Computed values

crystal & symmetry & method & result \\
\hline
K$_6$Si$_2$OS$_6$ & P2$_1$/c & r2SCAN+rVV10 & elastic constant C$_{46}$ 1.4 GPa \\
Ag$_3$GeF$_7$ & Cm & DFT (r2SCAN) & elastic constant C$_{46}$ -4.2 GPa \\
BaGaAl & P4/nmm & DFT (r2SCAN) & elastic constant C$_{11}$ 74.5 GPa; elastic constant C$_{12}$ 10.6 GPa; elastic constant C$_{13}$ 16.1 GPa; elastic constant C$_{33}$ 28.3 GPa; elastic constant C$_{44}$ 20.2 GPa; elastic constant C$_{66}$ 40.8 GPa \\
Hf$_4$MoS & C2/m & DFT (r2SCAN) & elastic constant C$_{11}$ 212 GPa; elastic constant C$_{12}$ 99.5 GPa; elastic constant C$_{13}$ 90.4 GPa; elastic constant C$_{22}$ 238 GPa; elastic constant C$_{23}$ 80.2 GPa; elastic constant C$_{33}$ 201 GPa \\
BaGa$_2$B$_2$O$_7$ & Cmcm & DFT (r2SCAN) & elastic constant C$_{11}$ 142 GPa; elastic constant C$_{12}$ 89.1 GPa; elastic constant C$_{13}$ 44.5 GPa; elastic constant C$_{22}$ 201 GPa; elastic constant C$_{23}$ 48.7 GPa; elastic constant C$_{33}$ 126 GPa \\
Pu$_2$Rh$_2$In & P4/mbm & DFT (r2SCAN) & elastic constant C$_{11}$ 138 GPa; elastic constant C$_{12}$ 96.2 GPa; elastic constant C$_{13}$ 86.9 GPa; elastic constant C$_{33}$ 123 GPa; elastic constant C$_{44}$ 31.4 GPa; elastic constant C$_{66}$ 37.7 GPa \\
YCu$_{11}$Ga & C2/m & DFT (r2SCAN) & elastic constant C$_{44}$ 73.5 GPa; elastic constant C$_{55}$ 39.6 GPa; elastic constant C$_{66}$ 42.5 GPa; elastic constant C$_{15}$ -4.1 GPa; elastic constant C$_{25}$ -2.3 GPa; elastic constant C$_{35}$ 1.4 GPa \\
LaMgMnSi$_2$ & I$\bar{4}$m2 & DFT (r2SCAN) & elastic constant C$_{11}$ 149 GPa; elastic constant C$_{12}$ 41.3 GPa; elastic constant C$_{13}$ 44.3 GPa; elastic constant C$_{33}$ 148 GPa; elastic constant C$_{44}$ 71.7 GPa; elastic constant C$_{66}$ 69.0 GPa \\
Sr$_2$MoO$_4$ & Immm & r2SCAN+U & elastic constant C$_{44}$ 66.4 GPa; elastic constant C$_{55}$ 61.9 GPa; elastic constant C$_{66}$ 56.0 GPa \\
CaCrP$_2$O$_7$ & P$\bar{1}$ & r2SCAN+U & elastic constant C$_{45}$ -7.0 GPa; elastic constant C$_{46}$ -4.8 GPa; elastic constant C$_{56}$ 6.8 GPa \\
WPt$_2$Si$_3$ & Pmc2$_1$ & DFT (r2SCAN) & elastic constant C$_{44}$ 70.0 GPa; elastic constant C$_{55}$ 109 GPa; elastic constant C$_{66}$ 144 GPa \\
La$_6$CO$_2$N$_3$ & C2/m & DFT (r2SCAN) & elastic constant C$_{46}$ 5.5 GPa \\
OsSbTe & P21/c & DFT (r2SCAN) & elastic constant C$_{46}$ -25.0 GPa \\
Ba2CuO2F2 & I4/mmm & DFT (r2SCAN) & elastic constant C$_{11}$ 166 GPa; elastic constant C$_{12}$ 69.0 GPa; elastic constant C$_{13}$ 48.6 GPa; elastic constant C$_{33}$ 137 GPa; elastic constant C$_{44}$ 26.0 GPa; elastic constant C$_{66}$ 58.2 GPa \\
Ni$_3$Ir & Cmmm & DFT (r2SCAN) & elastic constant C$_{11}$ 404 GPa; elastic constant C$_{12}$ 184 GPa; elastic constant C$_{13}$ 131 GPa; elastic constant C$_{22}$ 329 GPa; elastic constant C$_{23}$ 203 GPa; elastic constant C$_{33}$ 452 GPa \\
Sr$_2$Ga$_2$Si & C2/m & DFT (r2SCAN) & elastic constant C$_{44}$ 47.1 GPa; elastic constant C$_{55}$ 36.6 GPa; elastic constant C$_{66}$ 31.9 GPa; elastic constant C$_{15}$ -3.6 GPa; elastic constant C$_{25}$ 5.0 GPa; elastic constant C$_{35}$ -23.1 GPa \\
yttrium selenite & P$\bar{1}$ & DFT (r2SCAN) & elastic constant C$_{24}$ -14.1 GPa; elastic constant C$_{25}$ -7.1 GPa; elastic constant C$_{26}$ -0.3 GPa; elastic constant C$_{34}$ 3.5 GPa; elastic constant C$_{35}$ -11.9 GPa; elastic constant C$_{36}$ -6.8 GPa \\
Ba4Zn2Al3 & C2/m & DFT (r2SCAN) & elastic constant C$_{11}$ 37.7 GPa; elastic constant C$_{12}$ 11.9 GPa; elastic constant C$_{13}$ 14.4 GPa; elastic constant C$_{22}$ 64.1 GPa; elastic constant C$_{23}$ 11.7 GPa; elastic constant C$_{33}$ 41.6 GPa \\
FeZr$_2$S$_4$ & Cm & DFT (r2SCAN) & elastic constant C$_{44}$ 37.6 GPa; elastic constant C$_{55}$ 36.9 GPa; elastic constant C$_{66}$ 36.4 GPa; elastic constant C$_{15}$ 8.2 GPa; elastic constant C$_{25}$ -9.2 GPa; elastic constant C$_{35}$ -18.9 GPa \\
Hf$_2$RhIr & Cmcm & DFT (r2SCAN) & elastic constant C$_{44}$ 104 GPa; elastic constant C$_{55}$ 95.3 GPa; elastic constant C$_{66}$ 60.2 GPa \\
Ba$_2$ZnBiAs & Cmc2$_1$ & r2SCAN+rVV10 & elastic constant C$_{44}$ 12.2 GPa; elastic constant C$_{55}$ 28.8 GPa; elastic constant C$_{66}$ 27.9 GPa \\
La$_2$CuGe$_2$ & C2/m & DFT (r2SCAN) & elastic constant C$_{11}$ 123 GPa; elastic constant C$_{12}$ 40.7 GPa; elastic constant C$_{13}$ 39.8 GPa; elastic constant C$_{22}$ 130 GPa; elastic constant C$_{23}$ 51.2 GPa; elastic constant C$_{33}$ 134 GPa \\
triclinic CuLi$_{3}$B$_{3}$O$_{7}$ & P-1 & DFT (r2SCAN) & elastic constant C$_{44}$ 52.9 GPa; elastic constant C$_{55}$ 27.8 GPa; elastic constant C$_{66}$ 25.7 GPa; elastic constant C$_{14}$ 4.2 GPa; elastic constant C$_{15}$ 8.9 GPa; elastic constant C$_{16}$ 11.3 GPa \\
La$_3$NiSn$_7$ & Amm2 & DFT (r2SCAN) & elastic constant C$_{11}$ 105 GPa; elastic constant C$_{12}$ 49.4 GPa; elastic constant C$_{13}$ 40.9 GPa; elastic constant C$_{22}$ 118 GPa; elastic constant C$_{23}$ 36.6 GPa; elastic constant C$_{33}$ 96.3 GPa \\
ZnAl2Te4 & Fd-3m & r2SCAN+rVV10 & elastic constant C$_{11}$ 77.7 GPa; elastic constant C$_{12}$ 47.4 GPa; elastic constant C$_{44}$ 41.8 GPa \\
La$_2$Ni$_3$Ga & P6$_3$/mmc & DFT (r2SCAN) & elastic constant C$_{11}$ 119 GPa; elastic constant C$_{12}$ 100 GPa; elastic constant C$_{13}$ 59.8 GPa; elastic constant C$_{33}$ 106 GPa; elastic constant C$_{44}$ 18.1 GPa \\
La$_3$RhO$_6$ & R$\bar{3}$ & DFT (r2SCAN) & elastic constant C$_{11}$ 225 GPa; elastic constant C$_{12}$ 115 GPa; elastic constant C$_{13}$ 93.4 GPa; elastic constant C$_{33}$ 134 GPa; elastic constant C$_{44}$ 41.3 GPa; elastic constant C$_{14}$ 2.9 GPa \\
Sc$_2$ZrFeCu$_2$Al$_3$ & Amm2 & DFT (r2SCAN) & elastic constant C$_{44}$ 44.7 GPa; elastic constant C$_{55}$ 72.7 GPa; elastic constant C$_{66}$ 66.5 GPa \\
AgCrTiS$_4$ & P2 & DFT (r2SCAN) & elastic constant C$_{11}$ 135 GPa; elastic constant C$_{12}$ 40.8 GPa; elastic constant C$_{13}$ 33.5 GPa; elastic constant C$_{22}$ 127 GPa; elastic constant C$_{23}$ 36.6 GPa; elastic constant C$_{33}$ 80.8 GPa \\
C$_{12}$H$_{21}$NO$_4$ & P1 & r2SCAN+rVV10 & elastic constant C$_{45}$ 1.4 GPa; elastic constant C$_{46}$ 1.1 GPa; elastic constant C$_{56}$ 0.8 GPa \\
YCu$_4$Ga & Cmmm & DFT (r2SCAN) & elastic constant C$_{44}$ 49.8 GPa; elastic constant C$_{55}$ 60.7 GPa; elastic constant C$_{66}$ 49.0 GPa \\
C$_{12}$H$_{10}$CdN$_2$O$_8$ & P2/c & r2SCAN+rVV10 & elastic constant C$_{11}$ 58.0 GPa; elastic constant C$_{12}$ 29.9 GPa; elastic constant C$_{13}$ 15.1 GPa; elastic constant C$_{22}$ 28.9 GPa; elastic constant C$_{23}$ 14.0 GPa; elastic constant C$_{33}$ 36.9 GPa \\